Simulation summary

Formula; Symmetry; System; Functional; Computed band gap [eV]; expt.
orthorhombic RhAlMgO4; Imma; -; DD-RSH-CAM with spin-orbit coupling; 4.49; -
tetragonal Al4Au4Pd5; I4/m; -; r2SCAN meta-GGA; 0.00; -
rock-salt GaN; Fm-3m; +1.5% biaxial strain in the (110) plane, other dimensions held; r2SCAN+rVV10; 0.89; unstrained GaN (hexagonal): band gap 3.51 eV (direct, extrapolated to 0 K)
triclinic C11H12O4; P-1; -; r2SCAN+rVV10; 3.45; -
monoclinic SnAl4O8; C2/m; -; HSE06 hybrid DFT; 5.46; -
hexagonal PbIr; P6_3/mmc; -; HSE12s; 0.00; -
ScRu2RhC; P4/mmm; -; HSE06 hybrid DFT; 0.00; -
tetragonal ordered BeSn0.5Si0.5P2; I-4; -; HSE06 hybrid DFT; 1.63; -
monoclinic ZrSiSe4; P2/m; -; r2SCAN+rVV10; 0.29; -
tetragonal Nb3B2; P4/mbm; (101) surface, 8.7 Å thick layer; DFT (PBEsol); 0.00; bulk Nb3B2 (P4/mbm): band gap 0 eV (metallic, no gap)
BaLaCu2O4; Pmma; -; PBE0; 3.74; -
rhombohedral Al4SiCN4; R3m; -; HSEsol; 4.43; -